{"formula": "BSe (boron monoselenide)", "sg": "R-3m, #166", "case": "at a pressure of 1.5 GPa", "xc": "PBEsol on HSE06 bands + SOC", "remark": "doubtful", "hole mobility at 300 K (mean over directions) [cm²/(V s)]": 472.0, "hole mobility at 300 K (along c) [cm²/(V s)]": 790.8}
{"formula": "NaMnSe2O8", "sg": "C2/m, #12", "xc": "r2SCAN meta-GGA", "energy of formation [eV per atom]": -1.18}
{"formula": "Ba2SbSe3", "sg": "Immm, #71", "xc": "r2SCAN+rVV10", "interband ε2 (3 eV)": 4.9, "interband ε2 (5 eV)": 4.9}
{"formula": "TaMnCa2O6", "sg": "P21/m, #11", "xc": "r2SCAN+U", "energy of formation [eV per atom]": -3.08}
{"formula": "Au2NiZnO6", "sg": "C2/c, #15", "xc": "r2SCAN+U", "resistivity times mean free path along worst axis [×10⁻¹⁶ Ω m²]": 58.7, "spin polarisation of current [%]": 100}
{"formula": "LaAl3B4O12", "sg": "R32, #155", "xc": "r2SCAN meta-GGA", "static permittivity": 13.1}
{"formula": "Zn8AuPt3", "sg": "I4/mmm, #139", "xc": "r2SCAN meta-GGA", "unscreened plasma energy of free electrons [eV]": 7.02, "lowest plasmon [eV]": 7.35, "plasmonic quality −ε1/ε2 at 633 nm": 1.5, "sunlight absorbed by an opaque piece [%]": 23, "daylight through a 10 nm film [%]": 28, "width of hyperbolic range [eV]": 0.00}
{"formula": "NiCs2H4", "sg": "I4/mmm, #139", "xc": "r2SCAN meta-GGA", "r2SCAN gap without the coupling [eV]": 1.37}